Computed values

crystal	symmetry	theory	volume of the conventional unit cell (Z = 2) [Å³]	volume per atom [Å³]
AlCoAg<sub>14</sub>	Cmmm	EAM (force field)	533.2	16.66